Simulation summary

rubidium strontium hafnium oxide (Rb2SrHfO4) (P2/c, No. 13) by r²SCAN -> unit-cell volume (16 atoms) 273.6 Å³
Ba-Pt-Ga compound Ba2PtGa (R3m, No. 160) by r²SCAN+D3(BJ)-ATM -> unit cell volume (hexagonal axes, 12 atoms) 456.9 Å³
Ag2 Be1 Se4 Si1 (I-4, No. 82) by HSE -> volume of the unit cell 358.7 Å³, number of atoms in the cell 16, volume per atom 22.42 Å³
LaPb3 (Pm-3m) by SCAN -> volume of the unit cell (4 atoms) 118.9 Å³
V7W (I4/mmm) by r²SCAN -> unit cell volume (16 atoms) 217.4 Å³
S1 Se3 Sn4 (Pm, No. 6) by vdW-DF-C09 -> unit-cell volume 207.4 Å³, number of formula units Z 1, volume per atom 25.93 Å³
CaMgSi (P63/mmc) by r²SCAN -> unit cell volume (6 atoms) 137.6 Å³
KBaI3 (Cmcm) by GGA-PBEsol -> cell volume (20 atoms) 919.1 Å³
Ag2 Ba1 Mg1 O8 P2 (P-3, No. 147) by r²SCAN -> unit-cell volume (14 atoms) 175.4 Å³
C16H28CuN2O2 (C2/c, No. 15) by HSE06+D3 -> unit cell volume 1700 Å³, number of formula units Z 4, volume per atom 8.672 Å³
Ga5AlP6 (P31m) by PET-OMat-S (machine-learned potential) -> unit-cell volume (12 atoms) 250.8 Å³
strontium gold nitride (Sr6AuN) (C2/m, No. 12) by GGA-PBEsol -> cell volume (16 atoms) 606.2 Å³, volume per atom 37.88 Å³
Pt1 S3 Se1 Sn1 (Pm, No. 6) by HSE06+D3(BJ) -> unit-cell volume 121.6 Å³, number of atoms in the cell 6, volume per atom 20.27 Å³
Sc-Mn-Zn compound Sc2Mn2Zn15 (R-3m, No. 166) by r²SCAN -> unit cell volume (hexagonal axes, 57 atoms) 856.1 Å³
V-Mo-Co compound VMo2Co9 (P-3m1, No. 164) by GGA-PBEsol -> unit cell volume (12 atoms) 130.6 Å³
scandium vanadium germanide (Sc2V3Ge4) (P21/c, No. 14) by r²SCAN -> volume of the conventional unit cell (18 atoms) 288.0 Å³
Ca-Zr-Ir compound Ca2ZrIr3 (P63/mmc, No. 194) by r²SCAN -> volume of the unit cell (Z = 2) 232.4 Å³
PbO (Fm-3m) by GGA-PBEsol -> unit cell volume (Z = 4) 136.7 Å³, volume per atom 17.09 Å³
HP-Bi2O3 (P31c) by HSE -> volume of the conventional unit cell 326.6 Å³, number of atoms in the cell 20, volume per atom 16.33 Å³
cesium gold selenide (Cs2Au2Se3) (C2/c, No. 15) by GGA-PBE -> volume of the conventional unit cell (Z = 4) 1048 Å³
barium platinum gold sulfide (Ba6PtAu2S) (R3, No. 146) by r²SCAN -> unit-cell volume (hexagonal axes) 1255 Å³, number of formula units Z 3, volume per atom 41.83 Å³
tungsten molybdenum nitride (WMoN) (P4/nmm, No. 129) by r²SCAN -> conventional cell volume 71.64 Å³, number of formula units Z 2
B1 Co1 Ni2 O5 (P2/m, No. 10) by r²SCAN -> unit cell volume 159.5 Å³, number of atoms in the cell 18
potassium copper fluoride (K6CuF12) (R-3, No. 148) by r²SCAN -> unit cell volume (hexagonal axes) 1028 Å³, number of atoms in the cell 57, volume per atom 18.03 Å³